- LiLa<sub>2</sub>AgO<sub>2</sub>S<sub>2</sub> [P-4m2]: r2SCAN + SOC hole-band spin splitting 0.00 meV, valence-band spin-splitting coefficient α 0.12 eV Å, conduction-band spin splitting Δ<sub>c</sub> 0.00 meV
- AuAsF<sub>6</sub> [C2/c]: r2SCAN + SOC hole-band spin splitting 0.00 meV, valence-band spin-splitting coefficient α 0.00 eV Å, conduction-band spin splitting Δ<sub>c</sub> 0.00 meV, k-linear conduction-band spin-splitting coefficient 0.00 eV Å
- KSbSeS [C2]: r2SCAN + SOC hole-band spin splitting 4 meV, valence-band spin-splitting coefficient α 0.09 eV Å, conduction-band spin splitting Δ<sub>c</sub> 10 meV
- AsTe [C2]: r2SCAN + SOC hole-band spin splitting 33 meV, valence-band spin-splitting coefficient α 0.28 eV Å, conduction-band spin splitting Δ<sub>c</sub> 130 meV
- 2H-CuAlO2 [P63/mmc]: r2SCAN + SOC hole-band spin splitting 0.00 meV, valence-band spin-splitting coefficient α 0.00 eV Å, conduction-band spin splitting Δ<sub>c</sub> 0.00 meV, k-linear conduction-band spin-splitting coefficient 0.00 eV Å
- K3InI4 [Cmmm]: r2SCAN + SOC hole-band spin splitting 0.00 meV, valence-band spin-splitting coefficient α 0.00 eV Å, conduction-band spin splitting Δ<sub>c</sub> 0.00 meV, k-linear conduction-band spin-splitting coefficient 0.00 eV Å
- TlTaOBr<sub>2</sub>Cl<sub>2</sub> [C2]: r2SCAN + SOC hole-band spin splitting 0.00 meV, conduction-band spin splitting Δ<sub>c</sub> 0.00 meV
- Rb<sub>2</sub>ZrSeS<sub>2</sub> [Cmcm]: r2SCAN + SOC hole-band spin splitting 0.00 meV, valence-band spin-splitting coefficient α 0.00 eV Å, conduction-band spin splitting Δ<sub>c</sub> 0.00 meV, k-linear conduction-band spin-splitting coefficient 0.00 eV Å